According to r2SCAN, NbMo2Fe9 (R-3m) has a resistivity times mean free path along worst axis of 15.5 ×10⁻¹⁶ Ω m² and a spin polarisation of current of 28 %.

According to r2SCAN, ordered Ta0.5Nb2.5Pt (No. 115) has a resistivity times mean free path along worst axis of 16.9 ×10⁻¹⁶ Ω m².

According to r2SCAN, Y4S3 (No. 12) has a resistivity times mean free path along worst axis of 32.8 ×10⁻¹⁶ Ω m².

At the r2SCAN+rVV10 level, Th5GeSb4 (No. 87) shows a resistivity times mean free path along worst axis of 18.6 ×10⁻¹⁶ Ω m².

At the r2SCAN level, VRuIr2 (No. 40) shows a resistivity times mean free path along worst axis of 11.6 ×10⁻¹⁶ Ω m².

According to r2SCAN, La8GaGe5 (No. 82) has a resistivity times mean free path along worst axis of 59.7 ×10⁻¹⁶ Ω m² and a spin polarisation of current of -16 %.

According to r2SCAN, Ba2IrAu3Sn4 (No. 115) has a resistivity times mean free path along worst axis of 49.4 ×10⁻¹⁶ Ω m².

At the r2SCAN level, Mn4AuZnN2 (Amm2) shows a resistivity times mean free path along worst axis of 97.1 ×10⁻¹⁶ Ω m².

According to r2SCAN, MgHf3Mn2 (P4/mmm) has a resistivity times mean free path along worst axis of 45.6 ×10⁻¹⁶ Ω m².

According to r2SCAN, Ni2RuRh2 (No. 164) has a resistivity times mean free path along worst axis of 12.8 ×10⁻¹⁶ Ω m².

According to r2SCAN, Sc4Sb2PSe (No. 10) has a resistivity times mean free path along worst axis of 25.7 ×10⁻¹⁶ Ω m².

According to r2SCAN, La3Sn2Ge2 (No. 71) has a resistivity times mean free path along worst axis of 50.0 ×10⁻¹⁶ Ω m².